Cu3Au-type VIr₃ by MACE-MPA-0 (machine-learned potential) -> unit cell volume (Z = 1) 56.61 Å³